Calculated properties

Compound & Space group & Case & Functional & Remark & Result \\
\hline
V$_3$O$_4$F$_2$ & Pc & - & r2SCAN+U shifted to the HSE06 gap & - & refractive index at long wavelengths 2.48; electronic permittivity 6.17; refractive index at 589 nm 3.32; birefringence at long wavelengths 0.277; birefringence at 589 nm 1.481; onset of direct absorption at 1 per μm 1.86 eV \\
Rh$_2$ZrTe$_3$ & P2$_1$/m & - & HSE & - & computed band gap 0.00 eV \\
ferroelectric orthorhombic HfO$_2$ & - & Al-Sr pair ($\mathrm{Al_{Hf}}$–$\mathrm{Sr_{Hf}}$) & r²SCAN & the host may rearrange around Al_Hf–Sr_Hf(-1) & transition level above valence band (-1/-3) 1.01 eV \\
Zr$_3$MoIr$_2$ & Cmmm & - & DFT-LDA & - & density of states within about 0.2 eV of the Fermi level 0.480 states/eV per atom \\
CsSmZnTe3 & Cmcm & - & r2SCAN+rVV10 & - & mean on site force constant (Cs) 26 N/m; mean on site force constant (Sm) 97 N/m; mean on site force constant (Zn) 69 N/m; mean on site force constant (Te) 84 N/m \\
Ba$_3$AsN & C2/m & (100) facet, terminated by BaAs over 2 Ba, from the bulk band edges & r2SCAN+rVV10 & - & surface electron affinity 1.75 eV \\
monolayer MoSi$_2$N$_4$ in contact with Pt(111) & - & - & r2SCAN+rVV10 & - & unrelaxed work of separation 0.552 J/m²; spacing 3.11 Å; work function of the contact 5.82 eV; change of vacuum level on adding the sheet -0.921 eV \\
SrAlF$_5$ & P2$_1$/c & - & r²SCAN & - & mean electron mass 0.55 electron masses \\
Cs$_3$TiBr$_6$ & C2/c & - & r2SCAN+U+rVV10 & - & energy above hull 31 meV/atom; density 3.79 g/cm³ \\
Au$_2$InSb & R$\bar{3}$m & - & r²SCAN & - & states at Fermi level with spin-orbit coupling 0.46 per eV per atom \\
HfTaN2 & Pbcm & - & r²SCAN & - & absorption of a small sphere in water (400 to 700 nm) 15 μm²/μm³; absorption of a small sphere in water (700 to 1350 nm) 8.0 μm²/μm³ \\
Pb3MgSe2Te2 & R3m & on the lattice of Pb3CdSe2Te2 & HSE & - & computed band gap 0.97 eV \\